- AgSi (Immm): DFT-PBEsol cell volume V (Z = 4) 137.0 Å³
- nickel chlorostannate (NiSnCl6) (R-3): SevenNet-0 (machine-learned potential) unit cell volume (hexagonal axes) 575.0 Å³, number of atoms in the cell 24
- Ta3Pb (Cmcm): HISS volume of the unit cell (16 atoms) 302.7 Å³
- In2AlBZrO6 (R3m): DFT-PBE cell volume V (hexagonal axes, 33 atoms) 504.2 Å³, volume per atom 15.28 Å³
- SrZrSi2O7 (C2): DFT-r2SCAN unit cell volume 284.1 Å³, number of atoms in the cell 22
- Sr2ZnS3 (Pnma): r²SCAN+rVV10 unit-cell volume (24 atoms) 558.7 Å³
- Tl4SnSe4 (P2_1/c): r²SCAN+rVV10 unit-cell volume (36 atoms) 1103 Å³
- Cu2CdSiSSe3 (Cm): DFT-r2SCAN volume of the unit cell 344.5 Å³, number of formula units Z 2
- InGaS2 (I4/mcm): DFT-PBEsol cell volume V 356.9 Å³, number of formula units Z 4
- Sc7U2S10 (Pm): r²SCAN+rVV10 cell volume V 363.5 Å³, number of atoms in the cell 19
- SrSc2Se4 (P2/m): r²SCAN+rVV10 cell volume (Z = 1) 187.7 Å³
- TaW2 (Fd-3m): AM05 unit cell volume (Z = 8) 407.2 Å³
- NaSi2N3 (Cmc21): DFT-r2SCAN unit cell volume (24 atoms) 252.5 Å³
- Fr2AsCl5 (I4mm): PET-MAD-S 1.6 (machine-learned potential) conventional cell volume 554.2 Å³, number of atoms in the cell 16, volume per atom 34.64 Å³
- GdAgAu (I4mm): DFT-r2SCAN unit cell volume 129.2 Å³, number of formula units Z 2, volume per atom 21.53 Å³
- Mg2Pb2SSe3 (P3m1): DFT-r2SCAN unit-cell volume (8 atoms) 249.0 Å³
- Co (Fm-3m): PET-OMat-S (machine-learned potential) cell volume 43.47 Å³, number of atoms in the cell 4
- gallium monoxide (GaO) (Imm2): DFT-r2SCAN unit cell volume (Z = 4) 123.2 Å³
- Ca2Th2AsSe3 (I4/mmm): r²SCAN+rVV10 volume of the conventional unit cell (16 atoms) 416.6 Å³
- TiNbGe2Si2 (C2): HSEsol conventional cell volume 176.1 Å³, number of formula units Z 2
- TiIr2NbO8 (Imm2): DFT (LDA) volume of the unit cell (24 atoms) 255.6 Å³
- MgScSi2 (P4/mmm): DFT-r2SCAN unit-cell volume 68.10 Å³, number of atoms in the cell 4
- ZnCuMo2O8 (P-1): MACE-MPA-0 (machine-learned potential) unit-cell volume 149.1 Å³, number of formula units Z 1, volume per atom 12.42 Å³
- FeCdGe2As4 (I-4): DFT-r2SCAN unit cell volume 380.7 Å³, number of formula units Z 2, volume per atom 23.79 Å³